Compound; Space group; observed; Functional; Remark; Result
monoclinic Ga4 Si1; P2/c, monoclinic; -; r2SCAN; -; "mass density 5.20 g/cc; signed distance to the hull of all other phases (positive above) 22 meV/atom; atomisation energy per atom 3.18 eV per atom; Fermi-level density of states 0.15 per eV per atom"
BaMn3Co8Ge3As2; P-4m2; -; r2SCAN; -; "mass density 7.63 g/cc; signed distance to the hull of all other phases (positive above) 91 meV/atom; atomisation energy per atom 4.23 eV per atom; Fermi-level density of states 0.42 per eV per atom"
α-FeSO4; Cmcm; density = 3.65 g/cm³ (α, CrVO4 type, powder, X-ray density); r2SCAN+U; -; "mass density 3.61 g/cc; signed distance to the hull of all other phases (positive above) -64 meV/atom"
tetragonal Cu4 Mg1 P2; P4₂/mnm, tetragonal; -; r2SCAN; -; "mass density 5.97 g/cc; signed distance to the hull of all other phases (positive above) 10 meV/atom; atomisation energy per atom 3.70 eV per atom; Fermi-level density of states 0.14 per eV per atom"
amorphous Zr70Pb30 oxide; -; -; r2SCAN+rVV10; a learned potential made the glass; ρ 6.42 g/cc
orthorhombic Ga3 In1 Se6; Cmc2₁, orthorhombic; -; r2SCAN+rVV10; -; "mass density 5.24 g/cc; signed distance to the hull of all other phases (positive above) 6 meV/atom; atomisation energy per atom 3.48 eV per atom"
orthorhombic Ir1 Pr1 Zr1; Pnma, orthorhombic; -; r2SCAN; -; "mass density 9.85 g/cc; signed distance to the hull of all other phases (positive above) 24 meV/atom; Fermi-level density of states 0.71 per eV per atom"
tetragonal Be5 Pt1 Te6; P4₂/mmc, tetragonal; -; r2SCAN; -; "mass density 5.99 g/cc; signed distance to the hull of all other phases (positive above) 47 meV/atom; atomisation energy per atom 3.62 eV per atom"
Ge₃₀Se₃₆Te₃₄ glass; -; -; r2SCAN+rVV10; a learned potential made the glass; "ρ 4.770 g/cc; E-modulus 17.856 GPa; mean number of nearest neighbours 2.617; bond length (mean) 2.511 Å; formation energy -0.074 eV per atom"
As₂₃Sb₃₄Se₄₃ glass; -; -; r2SCAN+rVV10; a learned potential made the glass; ρ 5.23 g/cc
Hf₀.₈₃Y₀.₁₂Si₀.₀₅O₁.₉₄ glass; -; -; r2SCAN+rVV10; a learned potential made the glass; "ρ 8.610 g/cc; E-modulus 143.348 GPa; average coordination number of the cations 6.284; bond length (mean) 2.113 Å; formation energy -3.706 eV per atom"
Si₀.₈₁Al₀.₁₉O₁.₉₀₅ glass; -; -; r2SCAN+rVV10; a learned potential made the glass; ρ 2.30 g/cc
AlZr4N3; P63/mmc; -; PBEsol; -; "mass density 6.47 g/cc; signed distance to the hull of all other phases (positive above) 4 meV/atom; Fermi-level density of states 0.23 per eV per atom"
Si₀.₆₂Na₀.₂Li₀.₁₈O₁.₄₃ glass; -; -; r2SCAN+rVV10; a learned potential made the glass; ρ 2.31 g/cc
trigonal Fe4 Hf1 Ta1; P3̄m1, trigonal; -; r2SCAN+rVV10; -; "mass density 11.65 g/cc; signed distance to the hull of all other phases (positive above) 14 meV/atom; atomisation energy per atom 5.95 eV per atom; Fermi-level density of states 0.70 per eV per atom"
Si₀.₄₆Mg₀.₂₂Al₀.₁₇Zr₀.₁₅O₁.₆₉₅ glass; -; -; r2SCAN+rVV10; a learned potential made the glass; ρ 3.08 g/cc
hexagonal Si1 Ta2 V3; P6₃/mmc, hexagonal; -; r2SCAN; -; "mass density 10.32 g/cc; signed distance to the hull of all other phases (positive above) 36 meV/atom; atomisation energy per atom 6.14 eV per atom; Fermi-level density of states 0.90 per eV per atom"
monoclinic C₁₂H₈CoN₁₀; C2/m, monoclinic; -; r2SCAN+rVV10; -; mass density 1.66 g/cc
Lu6Os6Ga16Si; Fm-3m; -; MS2; -; "mass density 11.29 g/cc; Fermi-level density of states 0.32 per eV per atom"
tetragonal Ge1 In2 Te1; I4̄2d, tetragonal; -; PBEsol; -; "mass density 5.53 g/cc; signed distance to the hull of all other phases (positive above) 44 meV/atom; Fermi-level density of states 0.00 per eV per atom"
orthorhombic Np1 O6 Tl2; Pbcn, orthorhombic; -; r2SCAN; -; "mass density 9.46 g/cc; signed distance to the hull of all other phases (positive above) 54 meV/atom; atomisation energy per atom 4.54 eV per atom"
orthorhombic Pt2 Te2 Tm5; Cmce, orthorhombic; -; HSE06; -; "mass density 10.92 g/cc; signed distance to the hull of all other phases (positive above) -13 meV/atom"
rhombohedral Mg1 O6 Sn2 Zn1; R3, rhombohedral; -; r2SCAN; -; "mass density 6.19 g/cc; signed distance to the hull of all other phases (positive above) 37 meV/atom; atomisation energy per atom 4.69 eV per atom"
monoclinic zirconium triselenide; P2₁/m, monoclinic; -; r2SCAN+rVV10; -; "mass density 5.66 g/cc; atomisation energy per atom 4.76 eV per atom"